Computed values

1. VPtGa (Cmcm), -4.5% uniaxial strain along [010], other dimensions held: HSE06 calculated band gap 0.00 eV
2. MgTiCu4In2 (P4/mmm): PET-OMat-S (machine-learned potential) lowest optical phonon at the zone centre (negative if imaginary) 35.70 cm⁻¹
3. Ti$_{2}$CoGa$_{2}$ (I4$_{1}$/amd): r2SCAN quadrupole coupling size (Co) 25.2 MHz, highest NQR line (Co) 5.40 MHz, field gradient Vzz (Ga) 6.47 ×10²¹ V/m², field gradient's asymmetry (Ga) 0.87, quadrupole coupling size (Ga) 26.7 MHz, highest NQR line (Ga) 15.0 MHz
4. CaGaSbO$_{5}$ (C2/c), positive charge carriers (holes): r2SCAN+SOC highest power factor over relaxation time (300 K) 12 ×10¹⁰ W/(m K² s), highest power factor over relaxation time (600 K) 21 ×10¹⁰ W/(m K² s), highest power factor over relaxation time (900 K) 24 ×10¹⁰ W/(m K² s)
5. ZrTiZn (P4/nmm): PBEsol (remark: without LO-TO splitting) highest zone-center phonon 280 cm⁻¹
6. AgZn$_{2}$AlS$_{4}$ (I-42m), (101) slab: r2SCAN surface energy 0.57 J/m²
7. AcNpO$_{4}$ (C2/c): r2SCAN energy above hull 35 meV/atom, cohesive energy 6.76 eV/atom, density 9.30 g/cm³, formation energy with spin-orbit coupling -3.574 eV/atom
8. WCo$_{2}$Ni (P4/mmm): r2SCAN calculated band gap with spin-orbit coupling 0.00 eV
9. Nb2MnFe3 (P63/mmc), double counting: fixed, bands: pbesol, kelvin: 600: PBEsol+DMFT at 600 K with a fixed double counting magnetic ions' share of the states at the poorer edge of the gap by DMFT, taken as 0 if there is no gap or a wide band sets it 0.00 %
10. CsMg$_{4}$Sb$_{2}$As (P4/mmm): r2SCAN+rVV10 energy above hull 24 meV/atom, cohesive energy 2.78 eV/atom, density 3.83 g/cm³, formation energy with spin-orbit coupling -0.689 eV/atom
11. LiBiPd$_{2}$O$_{4}$ (P4/nmm), at 600 K: r2SCAN frequency below which heat is carried in 100 nm grains (50%) 62 cm-1, frequency below which heat is carried in 100 nm grains (90%) 209 cm-1
12. Mo$_{3}$S$_{2}$SeTe$_{3}$ (Cm): r2SCAN+rVV10+SOC calculated smallest direct gap 1.231 eV
13. Ca$_{4}$Au$_{3}$Ge (Pmm2): r2SCAN permittivity at 633 nm (ε1) -3.2, permittivity at 633 nm (ε2) 11
14. Nb$_{4}$TaW (P2/m): PBEsol density of states within about 0.4 eV of the Fermi level 1.161 states/eV per atom, highest zone-centre vibration of the computed cell 223.5 cm⁻¹, energy of mixing from Nb2W and Nb2Ta in the I4/mmm structure 6.001 meV/atom
15. Ba$_{2}$YCu$_{5}$S$_{6}$ (C2/m): r2SCAN strongest infrared line 195 cm-1, strongest infrared line's intensity 1069 km/mol, total infrared intensity 3822 km/mol, highest polar longitudinal frequency 386 cm-1
16. AgTeO4 (P21/c): HSE06 sizes of the largest moments within atomic spheres (Ag) 0.51 μB